Simulation summary

Compound	Symmetry	Theory	Absorption of a small sphere in water (400 to 700 nm) [μm²/μm³]	Absorption of a small sphere in water (700 to 1350 nm) [μm²/μm³]
ZnIr2Y4	R-3m	DFT-r2SCAN	20	8.4
GaPd2Te3	P-3m1	r²SCAN+rVV10	16	3.1
Au2Zr	P6/mmm	DFT-r2SCAN	14	5.3
ScVZn4	F-43m	DFT-r2SCAN	12	5.1